DFT results

Calculations on sodium cobalt oxide (Na4CoO3) in No. 9 with r2SCAN+U yield a unit-cell volume of 464.0 Å³ and a number of formula units Z of 4.
Calculations on ruthenium nickel silicide (RuNi2Si3) in No. 123 with HISS yield a cell volume V (Z = 1) of 67.12 Å³.
With PBEsol, we obtain for the Hf-Ti-Pd-Zn compound HfTiPd6Zn4 in No. 139 a unit cell volume of 348.2 Å³ and a number of formula units Z of 2.
With PBE, we obtain for mercury sulfide (HgS) in No. 194 a volume of the conventional unit cell (4 atoms) of 87.80 Å³.
Calculations on 3C-AlN with rVV10 yield a volume of the conventional unit cell (Z = 4) of 86.02 Å³ and a volume per atom of 10.75 Å³.
Calculations on the Ta-Pd-Au compound Ta2PdAu3 in No. 99 with OFR2 yield a cell volume (Z = 1) of 99.71 Å³.
Calculations on the Rh-Au compound RhAu in No. 141 with HSE06 yield a volume of the conventional unit cell of 125.3 Å³, a number of atoms in the cell of 8 and a volume per atom of 15.67 Å³.
With r2SCAN+D3(BJ), we obtain for SnO2 in P-3m1 a volume of the unit cell of 39.61 Å³ and a number of atoms in the cell of 3.
Calculations on actinium mercury sulfide (Ac2HgS4) in No. 12 with r2SCAN+rVV10 yield a conventional cell volume (28 atoms) of 868.3 Å³.
With r2SCAN, we obtain for the Hf-Pd-Sn compound HfPdSn in No. 186 a cell volume V (Z = 2) of 119.8 Å³.
With r2SCAN, we obtain for strontium bismuth tantalum oxide (Sr2BiTaO6) in No. 225 a unit-cell volume of 617.8 Å³ and a number of atoms in the cell of 40.
With PBEsol, we obtain for rubidium platinum selenide (Rb2PtSe2) in No. 71 a unit cell volume (10 atoms) of 285.9 Å³.
With HSE06, we obtain for the Mo-Ru-Ni compound MoRu2Ni in No. 123 a unit cell volume of 52.08 Å³, a number of atoms in the cell of 4 and a volume per atom of 13.02 Å³.
With PBEsol, we obtain for NaLiH2 in P4/mmm a unit-cell volume of 44.51 Å³ and a number of formula units Z of 1.
With PET-OMat-S (machine-learned potential), we obtain for NiAs-type BiRh a unit cell volume (Z = 2) of 86.28 Å³.
With r2SCAN+rVV10, we obtain for the Li-Pt-In compound LiPtIn4 in No. 140 a cell volume of 498.5 Å³ and a number of atoms in the cell of 24.
With r2SCAN+rVV10, we obtain for the Ta-Fe-Mn compound Ta2Fe3Mn in No. 166 a cell volume (hexagonal axes) of 239.3 Å³, a number of atoms in the cell of 18 and a volume per atom of 13.29 Å³.
Calculations on Mg2GeTiO6 in No. 123 with PBEsol yield a cell volume (Z = 1) of 105.2 Å³ and a volume per atom of 10.52 Å³.
Calculations on InAlP2 in P3m1 with LDA yield a volume of the unit cell of 88.86 Å³, a number of atoms in the cell of 4 and a volume per atom of 22.22 Å³.
With HSE06, we obtain for Cu3TaSe2S2 in Cmm2 a volume of the conventional unit cell of 363.0 Å³, a number of atoms in the cell of 16 and a volume per atom of 22.69 Å³.
With SCAN+rVV10, we obtain for scandium gallium oxide (ScGa3O6) in No. 187 a unit cell volume (Z = 1) of 108.5 Å³ and a volume per atom of 10.85 Å³.
With PET-OMat-S (machine-learned potential), we obtain for Cu3AsTe4 in No. 31 a volume of the conventional unit cell of 435.0 Å³ and a number of atoms in the cell of 16.
With r2SCAN+rVV10, we obtain for chromium nitride (Cr3N2) in No. 166 a volume of the conventional unit cell (hexagonal axes) of 146.0 Å³ and a number of atoms in the cell of 15.
Calculations on magnesium zinc sulfide (MgZnS2) in No. 160 with LDA yield a unit cell volume (hexagonal axes) of 241.5 Å³, a number of formula units Z of 3 and a volume per atom of 20.13 Å³.